Simulation summary

- tetragonal Cu<sub>2</sub>BeSiTe<sub>4</sub> (I-42m), Cu monovacancy: DD-RSH-CAM (0/-1) defect level above the top of the valence band 0.04 eV, (0/-1) defect level below the bottom of the conduction band 0.91 eV
- C12H16Cl2CuN4O2 (P-1): r2SCAN+rVV10 occupation n_2p per N atom 3.5, band center ε_2p − E<sub>VBM</sub> of occupied N states -4.90 eV, occupation n_1s per H atom 0.7, band center ε_1s − E<sub>VBM</sub> of occupied H states -5.71 eV, occupation n_3d per Cu atom 9.3, band center ε_3d − E<sub>VBM</sub> of occupied Cu states -2.15 eV